Simulation summary

With r²SCAN+rVV10, we obtain for Ca₃BiN (P6₃/mmc, #194) (temperature: 300 K) a median free path ℓ of the phonons that carry heat of 21 nm, a median speed of heat-carrying phonons of 2.9 km s⁻¹ and a median relaxation time of heat-carrying phonons of 5.2 ps.